Calculated properties

Ti5MnCo6 [Cmmm] | r²SCAN | magnetization 0.64 T | spin polarization P at the Fermi energy 68 %
Ca2RhO3 [Immm] | r²SCAN | magnetization 0.15 T | spin polarization P at the Fermi energy -73 %
NaTl3Mn2Br9 [P-3m1] | r²SCAN+U+rVV10 | magnetization 0.24 T | spin polarization P at the Fermi energy 100 %
CsLiPuCl6 [P-31c] | r²SCAN+rVV10 | magnetization 0.16 T
VO [P2/c] | r²SCAN+U | magnetization 0.00 T | energy advantage of parallel spin alignment over the best alternative arrangement -485 meV per magnetic atom
Ba2LaIrO6 [C2/m] | r²SCAN | magnetization 0.15 T | spin polarization P at the Fermi energy -100 %
Ba4CuSb3O12 [Im-3m] | r²SCAN | magnetization 0.003 T | spin polarization P at the Fermi energy -86 %
Sr5Fe4MoO15 [C2/m] | r²SCAN+U | magnetization 0.31 T
Y5Ir2Pb [I4/mcm] | r²SCAN | magnetization 0.023 T | spin polarization P at the Fermi energy 6 %
Sc5Ga3Al [P63/mcm] | r²SCAN | magnetization 0.045 T | spin polarization P at the Fermi energy 15 %
Rh2NbIn [Fm-3m] | r²SCAN | magnetization 0.20 T | spin polarization P at the Fermi energy 10 %
V3C2As [P63/mmc] | r²SCAN | magnetization 0.082 T | spin polarization P at the Fermi energy 12 %
UCo3B2 [P6/mmm] | r²SCAN | magnetization 0.30 T | spin polarization P at the Fermi energy 17 %
Sc11Fe4 [Fm-3m] | r²SCAN | magnetization 0.081 T | spin polarization P at the Fermi energy -5 %
Fr3MnH6 [Fm-3m] | r²SCAN | magnetization 0.22 T | spin polarization P at the Fermi energy 92 %
NaU(SO4)2·H2O [P3221] | r²SCAN+U | magnetization 0.19 T
Sc7Au2S2 [Imm2] | r²SCAN | magnetization 0.13 T | spin polarization P at the Fermi energy 31 %
Fe17Ni12 [I-43m] | r²SCAN | magnetization 2.02 T | spin polarization P at the Fermi energy -63 %
Eu(OH)Cl [P63mc] | r²SCAN | magnetization 1.13 T
Cr5Te2Se6 [C2/m] | r²SCAN | magnetization 0.58 T | spin polarization P at the Fermi energy 76 %